Simulation summary

Q: What does MACE-MPA-0 (machine-learned potential) give for Hf4Ta4SiGe3 (space group Amm2)?
A: The cell volume V is 437.5 Å³ and the number of atoms in the cell is 24.

Q: What does PBEsol give for body-centered cubic W?
A: The cell volume V is 31.39 Å³ and the number of atoms in the cell is 2.

Task: estimate the vdW-DF3-opt2 result for tetradymite-type Sb2SeTe2 (space group R-3m).
Answer: unit cell volume (hexagonal axes) 462.1 Å³, number of formula units Z 3 and volume per atom 30.81 Å³

Task: estimate the SevenNet-l3i5 (machine-learned potential) result for Nb2O5 (space group P2/m).
Answer: unit cell volume (Z = 1) 101.1 Å³

Task: estimate the r2SCANh result for HfTa7V7WO40 (space group Cm).
Answer: cell volume (112 atoms) 1837 Å³ and volume per atom 16.40 Å³

Q: What does r2SCAN give for LaYIrO6 (space group P-31c)?
A: The cell volume V is 265.1 Å³ and the number of formula units Z is 2.

Q: What does r2SCAN+D3(BJ) give for C7H3F2P (space group P2_1/m)?
A: The unit-cell volume (26 atoms) is 337.7 Å³.

Q: What does PBEsol give for Sr2BiI (space group R-3m)?
A: The cell volume (hexagonal axes) is 473.5 Å³ and the number of formula units Z is 3.